DFT results

Within r2SCAN, ScVO4 (space group P2/c) is found to have a convex hull distance ΔE_hull of 57 meV/atom, an atomisation energy per atom of 6.43 eV/atom and a crystal density of 4.34 g/cc. Experimentally, ScVO4 (I41/amd) has a density of 3600 kg/m³. Within r2SCAN, NiAsSe (space group P213) is found to have a ħω_ph at 50% of cumulative ρ(77 K) of 16 meV. Pt12CuIn3 (space group P4/mmm) was studied in r2SCAN, where its ε″ (interband, 3 eV) equals 13 and its ε″ (interband, 5 eV) equals 5.8. Within HSE06, Pt on the Zr site (PtZr) in Ba2PtZrO6 (space group Fm-3m) is found to have a transition level ε(+1/0) measured from the VBM of 0.35 eV, a donor ionization energy (+1/0) of 2.96 eV, an acceptor ionization energy (0/-1) of 1.91 eV, a transition level ε(0/-1) measured down from the CBM of 1.40 eV, a transition level ε(-1/-2) measured from the VBM of 1.97 eV and a transition level ε(-1/-2) measured down from the CBM of 1.35 eV. Ca3Ni2Sn4(0 1 0) (space group C2/m) (6.8 Å film) was studied in r2SCAN, where its nearest-neighbor distance averaged over all atoms equals 2.711 Å, its film thickness (nucleus to nucleus) equals 5.153 Å and its closest atom–atom distance equals 2.418 Å. Within HSE06, a pair made of Sc at the Hf position and Si at the Hf position (ScHf–SiHf) in HfO2 (space group Pca21) is found to have a binding energy Eb ((Sc_Hf–Si_Hf)× from Sc_Hf′ + Si_Hf•, > 0 is attractive) of 0.38 eV, a binding energy Eb ((Sc_Hf–Si_Hf)′ from Sc_Hf′ + Si_Hf×, > 0 is attractive) of 0.16 eV, a binding energy Eb ((Sc_Hf–Si_Hf)′′ from Sc_Hf′ + Si_Hf′, > 0 is attractive) of 0.10 eV and a binding energy Eb ((Sc_Hf–Si_Hf)′′′ from Sc_Hf′ + Si_Hf′′, > 0 is attractive) of -0.10 eV. Within HSE06, N on As's site next to Se on As's site in zinc-blende GaAs (space group F-43m) (remark: the host may rearrange around N_As–Se_As(-1)) is found to have a net magnetic moment of the defect with charge -1 of 0 Bohr magnetons. Within HSE06, PrBiCu2O2S2 (space group P4mm) (remark: 4f levels left out) is found to have a calculated electronic band gap of 1.55 eV. Within DD-RSH-CAM, an O vacancy (VO) in MgSn2O3 (space group Pnma) (site 4c at 0.09 0.25 0.05) (remark: further charges may be stable) is found to have a transition level ε(+2/+1) measured from the VBM of 0.58 eV, a transition level ε(+2/+1) measured down from the CBM of 1.31 eV, a transition level ε(+1/0) measured from the VBM of 0.88 eV and a donor ionization energy (+1/0) of 1.01 eV. In4Bi (space group P-3m1) (+1.6% uniaxial strain along [1-100]) was studied in r2SCAN, where its lowest optical-branch frequency at the BZ center (negative for an imaginary mode) equals 16.31 cm-1. Within r2SCAN with HSE06 band edges, Cl on O's site in low-temperature monoclinic BaBiO3 (space group P21/c) (site 4e at 0.31 0.01 0.24, in the growth that favours it most) (remark: further charges may be stable) is found to have a defect formation enthalpy with the Fermi energy at midgap of 2.62 eV. Na2NiH5 (space group P4/mmm) was studied in r2SCAN, where its real relative permittivity (n² − k²) at 633 nm equals -0.39 and its ε2 at 633 nm equals 0.21. Mn5PdPt4(3 1 0) (space group C2/m) was studied in r2SCAN, where its work function φ equals 4.51 eV. the 1L-MoSi2N4/Pd(111) interface was studied in r2SCAN+rVV10, where its unrelaxed W_sep equals 0.638 J m-2, its vertical distance between the monolayer and the surface equals 2.75 Å, its work function Φ of the contact equals 5.30 eV and its vacuum level with the sheet relative to that without it equals -1.10 eV. Within r2SCAN with HSE06 band edges, Si at the Al position (SiAl) in Sr2Al6O11 (space group Pnnm) (site 8h at 0.12 0.29 0.21) is found to have a number of unpaired electrons (q = +1) of 0.00, a number of unpaired electrons (q = 0) of 1 and a number of unpaired electrons (q = -1) of 0.00. Within r2SCAN+SOC, the (101) surface of SrScAs (space group P4/nmm) (11.6 Å film) is found to have a density of states within about 0.2 eV of the Fermi energy of 0.789 states/eV per atom. Hole transport in SrLa2Se4 (space group I-42d) was studied in HSE06 + SOC, where its thermopower at 900 K for a doping level of 1e+18 cm⁻³ equals 701 μV/K, its thermopower at 900 K for a doping level of 1e+19 cm⁻³ equals 503 μV/K, its thermopower at 900 K for a doping level of 1e+20 cm⁻³ equals 310 μV/K and its thermopower at 900 K for a doping level of 1e+21 cm⁻³ equals 141 μV/K. Within GW (G0W0@r2SCAN), Sr2SnS4 (space group Ama2) is found to have a calculated direct band gap of 4.20 eV, a QP weight at the VBM of 0.77, a quasiparticle renormalization factor Z at the CBM of 0.80, a calculated band gap in the presence of spin-orbit coupling of 4.17 eV and a calculated direct band gap with SOC of 4.17 eV. Within r2SCAN, Sr2BiScO6 (space group R-3) is found to have an n-type DOS effective mass of 1.3 mₑ, a conduction-band effective DOS at room temperature of 3.9e+19 per cm³, an energy difference between the first and second conduction bands of 3.23 eV, an effective mass (holes) of 2.6 mₑ, a valence-band density-of-states effective mass of 10 mₑ and an effective DOS Nv (T = 300 K) of 8.1e+20 per cm³. C16H14Cl2Cu2N2O2 (space group P21/c) was studied in r2SCAN+rVV10, where its elastic stiffness constant C46 equals 1.4 GPa. Mo at the Ti position (MoTi) in TiS2 (space group I41/amd) (1 in 8) was studied in HSE06 (remark: doubtful: it includes the strain energy of another functional's geometry), where its substitutional energy equals 3.31 eV. GdY2N3 (space group P-3m1) was studied in r2SCAN, where its electron mass m* in the basal (ab) plane equals 0.16 mₑ and its electron effective mass along c equals 0.17 mₑ. Within r2SCAN+rVV10, CuAlP2Se6 (space group R3) (at 300 K) is found to have a lattice thermal conductivity along the a axis within a single 100 nm grain of 1.9 W/mK, a lattice thermal conductivity along the b axis within a single 100 nm grain of 1.9 W/mK and a grain-interior phonon thermal conductivity parallel to c at 100 nm grain size of 0.44 W/mK. Within rVV10, ZrTiSe4 (space group P2/m) (-2% uniaxial strain along [010]) is found to have a lowest optical-branch frequency at the BZ center (negative for an imaginary mode) of -87.10 cm-1.